Calculated properties

Crystal, Space group, Functional, Fermi-level DOS including spin-orbit effects [per eV per atom], Atomization energy per atom with SOC [eV per atom]
LaNiHf2N4, No. 63, r2SCAN, 0.24, 6.47